DFT results

SnHf2SiO8 (space group Pmmm, #47) | PBEsol | unit cell volume 271.2 Å³ | number of formula units Z 2